Calculated properties

With PBEsol, we obtain for Ga2In2As3Sb (space group Cmm2) a conventional cell volume of 430.0 Å³ and a number of atoms in the cell of 16.